Rh2Sb [Pnma]
functional: PBEsol with spin–orbit coupling
room-temperature resistivity: 68.0 μΩ-cm

Rh2VGe [I4/mmm]
functional: DFT (PBEsol)
room-temperature resistivity: 47.0 μΩ-cm

NbGa$_{3}$ [I4/mmm, no. 139], uniaxial [001] strain of +1.6%, laterally clamped
functional: DFT (r2SCAN)
remark: doubtful
room-temperature resistivity: 26.6 μΩ-cm

ZrNi$_{4}$Zn [F-43m, no. 216]
functional: DFT (r2SCAN)
room-temperature resistivity: 33.0 μΩ-cm

MgLaPt2Al2 [P-3m1]
functional: DFT (r2SCAN)
room-temperature resistivity: 29.7 μΩ-cm

La$_{2}$Zn$_{3}$ [P-3m1, no. 164], with the lattice vectors of Sr$_{2}$Zn$_{3}$
functional: DFT (PBEsol)
room-temperature resistivity: 90.5 μΩ-cm

Ir$_{2}$B$_{3}$ [P6$_{3}$/mmc, no. 194]
functional: PBEsol with spin–orbit coupling
room-temperature resistivity: 54.0 μΩ-cm

MgZnAl [F-43m, no. 216]
functional: DFT (PBEsol)
room-temperature resistivity: 5.5 μΩ-cm